With HSE06, we obtain for ordered BaCuSb0.5As0.5 in P-6m2, hexagonal a calculated band gap with spin-orbit coupling of 0.00 eV.

Calculations on BaIrAl in Pnma, orthorhombic with r2SCAN yield a calculated band gap with spin-orbit coupling of 0.00 eV.